Task: estimate the LDA result for HfRu2Sb2 (I4/mmm).
Answer: minimum optical phonon frequency ω_min at the Γ point (imaginary modes negative) 30.13 cm⁻¹

Task: estimate the r²SCAN result for La2ScPt3Si4 (P-4m2).
Answer: elastic constant C11 203 GPa, elastic constant C12 91.2 GPa, elastic constant C13 95.9 GPa, elastic constant C33 195 GPa, elastic constant C44 65.8 GPa and elastic constant C66 48.0 GPa

Q: What does r2SCAN+rVV10 give for ordered Ba0.25Ca0.75Se (P6_3/mmc)?
A: The average vibrational frequency of the barium atoms is 96 cm⁻¹, the average vibrational frequency of the calcium atoms is 173 cm⁻¹ and the average vibrational frequency of the selenium atoms is 125 cm⁻¹.

Task: estimate the r²SCAN result for Ag2PdF7 (C2/c).
Answer: average QTAIM charge of Ag 1.10 e, average QTAIM charge of Pd 1.86 e and average QTAIM charge of F -0.58 e

Task: estimate the r2SCAN+rVV10 result for KOsONBr5 (P-1).
Answer: absolute local spin moment on Os including SOC 0.33 μ_B

Task: estimate the r²SCAN result for Mg2Au4ZnGe (R-3m).
Answer: number of electrons in occupied 5d states per Au atom 9.8, occupied Au 5d band center relative to the Fermi level -5.09 eV, number of electrons in occupied 3d states per Zn atom 10, occupied Zn 3d band center relative to the Fermi level -7.80 eV, number of electrons in occupied 4s states per Ge atom 1.8 and occupied Ge 4s band center relative to the Fermi level -8.31 eV

Task: estimate the r2SCAN+rVV10 result for RbHoS2 (R-3m) (at 300 K).
Answer: phonon frequency below which 50% of the heat is carried 58 cm⁻¹ and phonon frequency below which 90% of the heat is carried 106 cm⁻¹

Q: What does r²SCAN give for Ba2GaSn2 (C2/m)?
A: The theoretical band gap with SOC is 0.00 eV.